[r2SCAN+rVV10] Be3ReO3N2H in Pm: volume of the conventional unit cell (Z = 2) = 153.4 Å³
[r²SCAN] Ni6Pt6Ti3Hf in Fmm2: volume of the conventional unit cell (64 atoms) = 871.0 Å³
[PET-OMAD-S (machine-learned potential)] Al2CaSe4 in I422: volume of the conventional unit cell = 339.9 Å³, number of atoms in the cell = 14
[r²SCAN] In2Au in Fm-3m: volume of the conventional unit cell = 284.3 Å³, number of formula units Z = 4
[PET-OMat-S (machine-learned potential)] NbTiC2 in R-3m: volume of the conventional unit cell (hexagonal axes) = 129.8 Å³, number of atoms in the cell = 12, volume per atom = 10.82 Å³
[GGA-PBEsol] Ti4ZrHfN6 in C2: volume of the conventional unit cell (24 atoms) = 243.3 Å³, volume per atom = 10.14 Å³
[PBE+U] NiBaO2 in Cmcm: volume of the conventional unit cell = 258.9 Å³, number of formula units Z = 4
[GGA-PBEsol] Zr2CaBaO6 in Amm2: volume of the conventional unit cell = 286.4 Å³, number of formula units Z = 2
[r²SCAN] Ag2W2O7 in P-1: volume of the conventional unit cell (22 atoms) = 300.5 Å³
[r²SCAN] ThPtGe in P63/mmc: volume of the conventional unit cell = 131.2 Å³, number of atoms in the cell = 6
[r²SCAN] Al3TcZr2 in P63/mmc: volume of the conventional unit cell (12 atoms) = 208.7 Å³
[r²SCAN] ZnPb3S2Se2 in R3m: volume of the conventional unit cell (hexagonal axes, 24 atoms) = 624.4 Å³, volume per atom = 26.02 Å³